Simulation summary

Q: What does r2SCAN meta-GGA give for Mg3IrPd2In3 (P-62m)?
A: The unit cell volume is 166.4 Å³ and the number of formula units Z is 1.

Task: estimate the DFT (PBEsol) result for Y3RhGa3Si2 (P-62m).
Answer: volume of the unit cell 167.2 Å³, number of formula units Z 1 and volume per atom 18.57 Å³

Task: estimate the PET-OMat-S (machine-learned potential) result for CoCu3Al4 (P3m1).
Answer: unit-cell volume (8 atoms) 108.8 Å³

Task: estimate the optB86b-vdW result for Ti4CCl4 (P-3m1).
Answer: unit cell volume (9 atoms) 152.0 Å³

Task: estimate the r2SCAN+SOC result for ZrW4Mo5 (P4/mmm).
Answer: cell volume V (10 atoms) 162.9 Å³

Q: What does r2SCAN meta-GGA give for KZnGa3P4 (R3m)?
A: The volume of the unit cell (hexagonal axes) is 577.3 Å³ and the number of formula units Z is 3.

Task: estimate the r2SCAN meta-GGA result for W8Sn (I4/mmm).
Answer: unit cell volume (18 atoms) 295.0 Å³

Q: What does SevenNet-0 (machine-learned potential) give for cubic perovskite PbMoO3 (Pm-3m)?
A: The volume of the unit cell is 69.16 Å³, the number of atoms in the cell is 5 and the volume per atom is 13.83 Å³.

Task: estimate the rMS-RPBEl result for rock salt cadmium(II) telluride (Fm-3m).
Answer: unit cell volume 225.2 Å³ and number of formula units Z 4

Q: What does DFT (PBEsol) give for PbCdSSe (Pmm2)?
A: The unit cell volume (Z = 1) is 125.2 Å³ and the volume per atom is 31.29 Å³.

Q: What does DFT (PBEsol) give for In2AlNAs2 (P3m1)?
A: The unit cell volume is 131.0 Å³, the number of formula units Z is 1 and the volume per atom is 21.83 Å³.

Task: estimate the r2SCAN meta-GGA result for AlBN2 (Pmn21).
Answer: volume of the conventional unit cell (8 atoms) 64.14 Å³

Q: What does rigid-ion Morse (force field) give for SnSiO4 (P2_1) (remark: doubtful: it relaxed to a cell whose proportions differ from the given one's by over 8%)?
A: The unit cell volume is 174.1 Å³ and the number of atoms in the cell is 12.

Q: What does MACE-MPA-0+D3(BJ) (machine-learned potential) give for NbVO5 (Cm)?
A: The cell volume V (14 atoms) is 188.5 Å³.

Q: What does r2SCAN+rVV10 give for Sn6AsTe3S2 (C2/m)?
A: The volume of the conventional unit cell is 657.8 Å³ and the number of formula units Z is 2.

Q: What does r2SCAN+SOC give for YbAgIn2 (Cmcm)?
A: The conventional cell volume is 374.1 Å³ and the number of formula units Z is 4.

Q: What does r2SCAN+rVV10 give for MgZn3Te4 (P-43m)?
A: The unit cell volume is 235.4 Å³ and the number of formula units Z is 1.

Q: What does r2SCAN meta-GGA give for rutile GeO2 (P42/mnm)?
A: The volume of the unit cell (Z = 2) is 56.03 Å³ and the volume per atom is 9.338 Å³.

Q: What does r2SCAN meta-GGA give for Ba2InSi (Amm2)?
A: The volume of the conventional unit cell (Z = 4) is 590.4 Å³.

Task: estimate the r2SCAN meta-GGA result for RbCsAu4P2 (I-4m2).
Answer: unit cell volume 527.0 Å³ and number of atoms in the cell 16

Q: What does PET-MAD-S 1.6 (machine-learned potential) give for Sb5Ga3N4As4 (R3m)?
A: The cell volume V (hexagonal axes, 48 atoms) is 1087 Å³ and the volume per atom is 22.64 Å³.

Task: estimate the DFT (PBEsol) result for Ni2In-type dimagnesium silicide.
Answer: unit-cell volume 115.1 Å³ and number of atoms in the cell 6

Task: estimate the DFT (PBE) result for Mg17NiZn11 (Cm).
Answer: cell volume (58 atoms) 1070 Å³

Task: estimate the r2SCAN meta-GGA result for MgZrIrIn (F-43m).
Answer: volume of the conventional unit cell 287.1 Å³, number of atoms in the cell 16 and volume per atom 17.94 Å³

Task: estimate the PET-OMat-S (machine-learned potential) result for PtNiAl2 (Pm-3m).
Answer: cell volume (Z = 4) 214.3 Å³

Q: What does DFT-LDA give for InSbSSe2 (P3m1)?
A: The unit-cell volume is 121.5 Å³ and the number of atoms in the cell is 5.

Q: What does Stillinger-Weber (force field) give for Hg3SeTe2 (I-4m2)?
A: The cell volume (12 atoms) is 381.3 Å³.

Q: What does r2SCAN+rVV10 give for Tl7Bi5 (Cm)?
A: The volume of the unit cell is 750.0 Å³ and the number of formula units Z is 2.

Task: estimate the r2SCAN meta-GGA result for CrMnGe (P6_3/mmc) (remark: doubtful).
Answer: cell volume 80.50 Å³ and number of formula units Z 2

Task: estimate the r2SCAN+rVV10 result for CsAsS2O8 (P1).
Answer: volume of the unit cell 183.2 Å³, number of formula units Z 1 and volume per atom 15.27 Å³

Q: What does r2SCAN meta-GGA give for Li2TlI2Cl (I-42m)?
A: The cell volume (24 atoms) is 744.9 Å³.

Q: What does r2SCAN meta-GGA give for CaPtMnSi2 (I-4m2)?
A: The conventional cell volume is 172.4 Å³ and the number of atoms in the cell is 10.